DFT results

Calculations on HgO₂ (C2/m) with optB86b-vdW yield a mass per unit volume of 8.24 g/cm^3 and an energy relative to the most stable decomposition products of 264 meV per atom.
With DFT-r2SCAN, we obtain for YPtAs (F-43m) a mass per unit volume of 9.15 g/cm^3, an E_coh of 5.49 eV/atom and a Fermi-level density of states of 0.01 per eV per atom.
With DFT-r2SCAN, we obtain for Fe₂In₂O₇H₂ (P-3m1) a mass per unit volume of 5.15 g/cm^3, an energy relative to the most stable decomposition products of 143 meV per atom and an E_coh of 4.45 eV/atom.
Calculations on LiHfSiAs (P4/nmm) with DFT-r2SCAN yield a mass per unit volume of 7.32 g/cm^3, an energy relative to the most stable decomposition products of 18 meV per atom, an E_coh of 4.68 eV/atom and a Fermi-level density of states of 0.16 per eV per atom.
With r²SCAN+rVV10, we obtain for BiAgRb₂ (Cmcm) a mass per unit volume of 5.27 g/cm^3 and an E_coh of 2.23 eV/atom.
With r²SCAN+rVV10, we obtain for ScTiPt2 (Fm-3m) a mass per unit volume of 12.11 g/cm^3, an E_coh of 6.36 eV/atom and a Fermi-level density of states of 0.99 per eV per atom.
With DFT-r2SCAN, we obtain for NiLi₂H₆ (Fm-3m) a mass per unit volume of 2.02 g/cm^3 and an E_coh of 2.68 eV/atom.
Calculations on Tl₈Ca₃O₄ (P-3m1) with DFT-r2SCAN yield a mass per unit volume of 9.09 g/cm^3, an energy relative to the most stable decomposition products of 21 meV per atom, an E_coh of 3.69 eV/atom and a Fermi-level density of states of 0.21 per eV per atom.
Calculations on Ca₂Na₂O₃ (I4₁md) with DFT-PBE yield a mass per unit volume of 2.42 g/cm^3, an energy relative to the most stable decomposition products of 107 meV per atom and an E_coh of 4.28 eV/atom.
With r²SCAN+rVV10, we obtain for TiLi₅P₃ (C2/m) a mass per unit volume of 1.91 g/cm^3, an energy relative to the most stable decomposition products of 19 meV per atom and an E_coh of 3.50 eV/atom.
With DFT-PBE, we obtain for GaCoTaLi (F-43m) a mass per unit volume of 10.12 g/cm^3, an energy relative to the most stable decomposition products of 10 meV per atom and an E_coh of 4.65 eV/atom.
In experiments on LaBO3 (P21/m), the density is 5.06 g/cm³ (high-temperature monoclinic, directly measured density). Calculations on H-LaBO₃ (P2₁/m) with DFT-PBE yield a mass per unit volume of 5.00 g/cm^3, an energy relative to the most stable decomposition products of 8 meV per atom and an E_coh of 7.05 eV/atom.
With DFT-PBE, we obtain for LaCu5 (Cmcm) a mass per unit volume of 7.74 g/cm^3, an energy relative to the most stable decomposition products of 41 meV per atom, an E_coh of 3.76 eV/atom and a Fermi-level density of states of 0.53 per eV per atom.
With r²SCAN+rVV10, we obtain for ScHoO₂Cl₂ (P2₁/c) a mass per unit volume of 4.53 g/cm^3.
With DFT-r2SCAN, we obtain for CoCr₃Sr₂As₄ (C2/m) a mass per unit volume of 5.13 g/cm^3, an E_coh of 3.66 eV/atom and a Fermi-level density of states of 0.32 per eV per atom.
Calculations on Mo₃Zn₂O₈ (R3m) with DFT-r2SCAN yield a mass per unit volume of 6.04 g/cm^3, an energy relative to the most stable decomposition products of 45 meV per atom and an E_coh of 5.22 eV/atom.
Calculations on Mn₂NiS₃ (P6₃/mcm) with DFT-r2SCAN yield a mass per unit volume of 4.51 g/cm^3, an energy relative to the most stable decomposition products of 78 meV per atom and an E_coh of 4.15 eV/atom.
Calculations on Nb₇Si₂O₁₁ (P-3m1) with DFT-r2SCAN yield a mass per unit volume of 6.51 g/cm^3, an E_coh of 6.65 eV/atom and a Fermi-level density of states of 0.17 per eV per atom.
With DFT-r2SCAN, we obtain for Ba2(SeO3)(SeO4) (P-1) a mass per unit volume of 4.70 g/cm^3, an energy relative to the most stable decomposition products of 26 meV per atom and an E_coh of 4.57 eV/atom.
With DFT-r2SCAN, we obtain for CrHo₂O₆ (C2/c) a mass per unit volume of 7.07 g/cm^3 and an energy relative to the most stable decomposition products of 12 meV per atom.
Calculations on BaAg5 (P6/mmm) with DFT-r2SCAN yield a mass per unit volume of 8.25 g/cm^3, an energy relative to the most stable decomposition products of -10 meV per atom, an E_coh of 2.89 eV/atom and a Fermi-level density of states of 0.55 per eV per atom.
Experiment gives PdK2Cl4 (P4/mmm) a density of 2.67 g/cm³ (298 K). With DFT-PBE, we obtain for PdK₂Cl₄ (P4/mmm) a mass per unit volume of 2.50 g/cm^3, an energy relative to the most stable decomposition products of -54 meV per atom and an E_coh of 3.02 eV/atom.
With r²SCAN+rVV10, we obtain for CsBr2Cl (R3m) a mass per unit volume of 4.01 g/cm^3, an energy relative to the most stable decomposition products of 14 meV per atom and an E_coh of 2.48 eV/atom.
With DFT-r2SCAN, we obtain for BaPoB₂O₆ (R-3) a mass per unit volume of 5.38 g/cm^3, an energy relative to the most stable decomposition products of 15 meV per atom and an E_coh of 5.70 eV/atom.